Simulation summary

amorphous Zr2Al2O7, substitutional P impurity at the O site, averaged over sites by HSE06 hybrid DFT (remark: this method failed its lab check; a learned potential made the glass) → effective correlation energy U (charge 0) -1.06 eV